Simulation summary

r2SCAN+rVV10 shifted to the HSE06 gap gives Se1 Te1 W1 [P-6m2] a calculated onset energy in excess of the band gap Eg of 0.69 eV, a direct-transition absorption onset at α = 10 × 10⁴ cm⁻¹ of 1.74 eV, an absorption coefficient at 589 nm from direct transitions of 20 per μm and a η_max of an ideal 0.5 μm thick solar cell (direct transitions only) of 15.9 %.

r2SCAN+rVV10 shifted to the HSE06 gap gives Li2NpTe3 [C2/m] a calculated onset energy in excess of the band gap Eg of 0.12 eV, a direct-transition absorption onset at α = 10 × 10⁴ cm⁻¹ of 1.69 eV, an absorption coefficient at 589 nm from direct transitions of 27 per μm and a η_max of an ideal 0.5 μm thick solar cell (direct transitions only) of 28.8 %.

r2SCAN+rVV10 shifted to the HSE06 gap predicts that Cs3 Pa1 Sc3 Se8 [R-3m] has a calculated onset energy in excess of the band gap Eg of 0.22 eV, a direct-transition absorption onset at α = 10 × 10⁴ cm⁻¹ of 3.98 eV, an absorption coefficient at 589 nm from direct transitions of 2.8 per μm and a η_max of an ideal 0.5 μm thick solar cell (direct transitions only) of 18.0 %.

r2SCAN+rVV10 shifted to the HSE06 gap predicts that I6 Na2 U1 [R-3] has a calculated onset energy in excess of the band gap Eg of 0.13 eV, a direct-transition absorption onset at α = 10 × 10⁴ cm⁻¹ of 3.56 eV, an absorption coefficient at 589 nm from direct transitions of 0.00 per μm and a η_max of an ideal 0.5 μm thick solar cell (direct transitions only) of 3.3 %.

r2SCAN+U shifted to the HSE06 gap predicts that Ca2 Mn1 O6 Pu1 [R-3] has a calculated onset energy in excess of the band gap Eg of 0.00 eV, a direct-transition absorption onset at α = 10 × 10⁴ cm⁻¹ of 2.40 eV, an absorption coefficient at 589 nm from direct transitions of 0.00 per μm and a η_max of an ideal 0.5 μm thick solar cell (direct transitions only) of 15.0 %.

r2SCAN+rVV10 shifted to the HSE06 gap predicts that Br6 Cs2 K1 Sn1 [I4/m] has a calculated onset energy in excess of the band gap Eg of 0.19 eV, a direct-transition absorption onset at α = 10 × 10⁴ cm⁻¹ of 0.87 eV, an absorption coefficient at 589 nm from direct transitions of 0.00 per μm and a η_max of an ideal 0.5 μm thick solar cell (direct transitions only) of 3.2 %.

r2SCAN+rVV10 shifted to the HSE06 gap gives Cs2Pd3USe6 [Fmmm] a calculated onset energy in excess of the band gap Eg of 0.09 eV, a direct-transition absorption onset at α = 10 × 10⁴ cm⁻¹ of 2.71 eV, an absorption coefficient at 589 nm from direct transitions of 3.4 per μm and a η_max of an ideal 0.5 μm thick solar cell (direct transitions only) of 25.2 %.

r2SCAN shifted to the HSE06 gap gives Ag1 As1 O5 Sn1 [C2/c] a calculated onset energy in excess of the band gap Eg of 0.85 eV, a direct-transition absorption onset at α = 10 × 10⁴ cm⁻¹ of 5.08 eV, an absorption coefficient at 589 nm from direct transitions of 0.00 per μm and a η_max of an ideal 0.5 μm thick solar cell (direct transitions only) of 4.9 %.